First-principles data

With r2SCAN+rVV10, from the Fermi surface, we obtain for ScZn3 (space group P63/mmc) a mean plasma frequency of 4.78 eV. Calculations on UWB2 (space group Pnma) with r2SCAN, from the Fermi surface yield a mean plasma frequency of 1.63 eV. With r2SCAN+rVV10, from the Fermi surface, we obtain for La3Ac3B2N7 (space group Cm) a mean plasma frequency of 1.73 eV. With r2SCAN+rVV10, from the Fermi surface, we obtain for Lu3Ir (space group Pnma) a mean plasma frequency of 2.18 eV. With PBEsol, from the Fermi surface, we obtain for Li3Ba4Ge3As2 (space group Pmm2) a mean plasma frequency of 1.53 eV. With r2SCAN+rVV10, from the Fermi surface, we obtain for CuTh2Te6 (space group P21/m) a mean plasma frequency of 3.77 eV. Calculations on Ca2Tl6N (space group P-3m1) with r2SCAN+rVV10, from the Fermi surface yield a mean plasma frequency of 4.21 eV. Calculations on Zr2AsTe2 (space group R-3m) with r2SCAN+rVV10, from the Fermi surface yield a mean plasma frequency of 3.63 eV. With r2SCAN, from the Fermi surface, we obtain for Heusler LiPd2Si a mean plasma frequency of 7.73 eV. Calculations on Y3Sc2In3 (space group P63/mcm) with r2SCAN, from the Fermi surface yield a mean plasma frequency of 1.48 eV. Calculations on SnNbS2 (space group P63/mmc) with r2SCAN, from the Fermi surface yield a mean plasma frequency of 4.25 eV. Calculations on Y2Pd6B (space group P4/mmm) with r2SCAN, from the Fermi surface yield a mean plasma frequency of 3.05 eV. Calculations on YTi2Ga4 (space group I4/mmm) with r2SCAN+rVV10, from the Fermi surface yield a mean plasma frequency of 2.72 eV. Calculations on Ta2BC (space group Cmcm) with r2SCAN, from the Fermi surface yield a mean plasma frequency of 5.10 eV. With PBE, from the Fermi surface, we obtain for Ti3PtN (space group I4/mcm) a mean plasma frequency of 2.39 eV. With r2SCAN, from the Fermi surface, we obtain for zinc-blende silver(II) oxide a mean plasma frequency of 4.15 eV.